Computed values

| Formula | Space group | Theory | Remark | Mixing energy relative to AlN and TiN in the Fm-3m structure [meV/atom] |
|---|---|---|---|---|
| cubic Ti3AlN4 | Pm-3m | HSE | doubtful: it includes the strain energy of another functional's geometry | 124.7 |